We ran r2SCAN+rVV10 on the sodium lanthanum scandium telluride Na3La2ScTe6 (C2/m, #12) and found that its avg. Bader vol. (Na) is 10.2 Å^3, its avg. Bader vol. (La) is 23.3 Å^3, its avg. Bader vol. (Sc) is 12.4 Å^3 and its avg. Bader vol. (Te) is 49.6 Å^3.

We ran r2SCAN on TiPtCu2 intermetallic (P21/m, #11) and found that its real dielectric function ε_1(633 nm) is 6.8 and its imaginary part of the dielectric function at 633 nm is 27.

We ran r2SCAN on CrPd9Bi2 intermetallic (P4/mmm, #123) and found that its calculated band gap is 0.0 eV.

When C12H13N7O3 (P-1, #2) is calculated with r2SCAN+rVV10, the distance to the convex hull is 174 meV atom⁻¹, the cohesive energy (E_coh) is 4.95 eV/atom and the density ρ is 1.61 g/cm^3.

We ran r2SCAN on Y4Pd15Sn intermetallic (P4/mmm, #123) and found that its interband ε_2 averaged over 800–2500 nm is 21.

We ran r2SCAN on the (01-15) face of Si4BC4P (R3m, #160) (remark: may be polar) and found that its surface formation energy is 3.5 J/m2.

We ran r2SCAN on Co8NiSi4B2 (I-42m, #121) and found that its logarithmic volume derivative of the magnetic moment is 1.39 and its incompressibility K is 230 GPa.

We ran r2SCAN on Mg7SiN6 (Ibam, #72) and found that its incompressibility is 130 GPa.

When a cubic NiAl(110)/tetragonal Sr2TiO4(001) stack is calculated with r2SCAN+rVV10 (remark: this method failed a lab check: work of separation), the work of separation (WoS) is 1.09 J/m2.

We ran r2SCAN on NaAgSiF6 (P312, #149) and found that its distance to the convex hull is 55 meV atom⁻¹, its cohesive energy (E_coh) is 4.39 eV/atom and its density ρ is 3.70 g/cm^3.

We ran r2SCAN on Sc6Co5Rh intermetallic (Cmmm, #65) and found that its shortest Sc–Co bond length is 2.71 Å and its shortest Sc–Rh bond length is 2.74 Å.

We ran HSE06 + SOC on the interface of InP with AlP1−xSbx (x = 0.75), coherently strained to (001)-oriented InP and found that its electron barrier from InP into AlP0.25Sb0.75 is 0.551 eV, its hole barrier from InP into AlP0.25Sb0.75 is -0.657 eV, its calculated band gap E_g of InP is 1.384 eV and its calculated band gap E_g of AlP0.25Sb0.75 is 1.278 eV.